Simulation summary

orthorhombic Sr$_2$Al$_2$O$_5$ (space group Ima2, no. 46) by r²SCAN -> n (E ∥ a) 1.826, refractive index for light polarized along the b axis 1.809, n (E ∥ c) 1.804
ZnGa2Se2S2 (space group C2) by r²SCAN -> refractive index for light polarized at θ = 83° from z and φ = 0° from x 2.466, refractive index for light polarized at θ = 7° from z and φ = 180° from x 2.472, refractive index for light polarized along the b axis 2.478